Calculated properties

TaIrSi [Pnma, #62] | DFT (r2SCAN) | convex hull distance ΔE_hull 0.0 meV atom⁻¹ | cohesive energy 7.46 eV/atom | DOS(E_F) 0.17 per eV per atom | band value of the electronic specific heat coefficient 1.20 mJ/(mol K²) | theoretical density 15.14 g/cc | formation energy per atom including spin-orbit coupling -0.871 eV/atom
ScAl7 [Fm-3m, #225] | DFT (r2SCAN) | convex hull distance ΔE_hull 58 meV atom⁻¹ | cohesive energy 3.83 eV/atom | DOS(E_F) 0.44 per eV per atom | band value of the electronic specific heat coefficient 8.32 mJ/(mol K²) | theoretical density 2.91 g/cc
Ta4AuZnC2 [P-6m2, #187] | DFT (r2SCAN) | convex hull distance ΔE_hull 114 meV atom⁻¹ | cohesive energy 6.96 eV/atom | DOS(E_F) 0.47 per eV per atom | band value of the electronic specific heat coefficient 8.80 mJ/(mol K²) | theoretical density 14.49 g/cc | formation energy per atom including spin-orbit coupling -0.480 eV/atom
InRh4S8 [F-43m, #216] | DFT (r2SCAN) | convex hull distance ΔE_hull 46 meV atom⁻¹ | cohesive energy 4.27 eV/atom | DOS(E_F) 0.70 per eV per atom | band value of the electronic specific heat coefficient 21.4 mJ/(mol K²) | theoretical density 5.05 g/cc
MgGa2Ge2 [P-3m1, #164] | DFT (r2SCAN) | convex hull distance ΔE_hull 78 meV atom⁻¹ | cohesive energy 3.06 eV/atom | DOS(E_F) 0.24 per eV per atom | band value of the electronic specific heat coefficient 2.90 mJ/(mol K²) | theoretical density 5.12 g/cc
BaRhGa3 [Imma, #74] | DFT (r2SCAN) | convex hull distance ΔE_hull 30 meV atom⁻¹ | cohesive energy 3.81 eV/atom | DOS(E_F) 0.33 per eV per atom | band value of the electronic specific heat coefficient 3.95 mJ/(mol K²) | theoretical density 6.75 g/cc
CaRhSn3 [I4mm, #107] | DFT (r2SCAN) | convex hull distance ΔE_hull 76 meV atom⁻¹ | cohesive energy 3.96 eV/atom | DOS(E_F) 0.36 per eV per atom | band value of the electronic specific heat coefficient 4.25 mJ/(mol K²) | theoretical density 6.65 g/cc | formation energy per atom including spin-orbit coupling -0.497 eV/atom
BaCuAl [Pnma, #62] | DFT (r2SCAN) | convex hull distance ΔE_hull 80 meV atom⁻¹ | cohesive energy 3.34 eV/atom | DOS(E_F) 0.42 per eV per atom | band value of the electronic specific heat coefficient 3.00 mJ/(mol K²) | theoretical density 4.58 g/cc
HfZrPd4Zn2 [P4/mmm, #123] | DFT (r2SCAN) | convex hull distance ΔE_hull 29 meV atom⁻¹ | cohesive energy 4.60 eV/atom | DOS(E_F) 0.54 per eV per atom | band value of the electronic specific heat coefficient 10.08 mJ/(mol K²) | theoretical density 10.62 g/cc | formation energy per atom including spin-orbit coupling -0.671 eV/atom
Ca3Ni2Sn3 [C2/m] | DFT (r2SCAN) | convex hull distance ΔE_hull 38 meV atom⁻¹ | cohesive energy 3.69 eV/atom | DOS(E_F) 0.56 per eV per atom | band value of the electronic specific heat coefficient 10.48 mJ/(mol K²) | theoretical density 5.23 g/cc | formation energy per atom including spin-orbit coupling -0.527 eV/atom
Zr3TlIn2 [P4/mmm, #123] | DFT (r2SCAN) | convex hull distance ΔE_hull 1 meV atom⁻¹ | cohesive energy 4.34 eV/atom | DOS(E_F) 0.57 per eV per atom | band value of the electronic specific heat coefficient 8.04 mJ/(mol K²) | theoretical density 8.85 g/cc | formation energy per atom including spin-orbit coupling -0.364 eV/atom
TaNb6Rh [Amm2] | DFT (r2SCAN) | convex hull distance ΔE_hull 0.0 meV atom⁻¹ | cohesive energy 6.68 eV/atom | DOS(E_F) 0.68 per eV per atom | band value of the electronic specific heat coefficient 12.80 mJ/(mol K²) | theoretical density 10.05 g/cc | formation energy per atom including spin-orbit coupling -0.183 eV/atom